First-principles data

In experiments on CuN3 (I41/a), the formation enthalpy is 66.7 kcal/mol (298 K). We ran PBE0 on tetragonal copper(I) azide (CuN3) (No. 88) and found that its ΔH_f is 0.6 eV atom⁻¹. We ran DFT-r2SCAN on orthorhombic InGaO2 (No. 46) and found that its ΔH_f is -1.5 eV atom⁻¹. When TaNb5Si4 (P4/m) is calculated with DFT-PBEsol, the ΔH_f is -0.7 eV atom⁻¹. When hexagonal Ni4InSb (No. 187) is calculated with r2SCAN+rVV10, the ΔH_f is -0.1 eV atom⁻¹. We ran DFT-r2SCAN on orthorhombic Sr5Pt2Ag2 (No. 64) and found that its ΔH_f is -0.5 eV atom⁻¹. We ran DFT-r2SCAN on orthorhombic Sc3RuC4 (No. 71) and found that its ΔH_f is -0.6 eV atom⁻¹. We ran rVV10 on monoclinic NiNb2Se6 (No. 12) and found that its ΔH_f is -0.6 eV atom⁻¹. When tetragonal VTeI (No. 119) is calculated with DFT-r2SCAN, the ΔH_f is -0.6 eV atom⁻¹. When rhombohedral Ir16O45(NO3) (No. 155) (no spin) is calculated with DFT-r2SCAN, the ΔH_f is -0.6 eV atom⁻¹. We ran PET-MAD-S 1.6+D3(BJ) (machine-learned potential) on orthorhombic HgZnCd2S4 (No. 38) and found that its ΔH_f is -0.7 eV atom⁻¹. We ran rVV10 on rhombohedral GeSbS3 (No. 160) and found that its ΔH_f is -0.3 eV atom⁻¹. We ran DFT-r2SCAN on Zr4CoPt (I422) and found that its ΔH_f is -0.5 eV atom⁻¹.